1. AgRh3Ni3Pt2 in Cm: LDA (remark: doubtful: it includes the strain energy of another functional's geometry) excess enthalpy over a mechanical mixture of Fmm2 AgRh$_3$Pt$_5$ and Fmm2 AgRh$_3$Ni$_5$ -6.056 meV/atom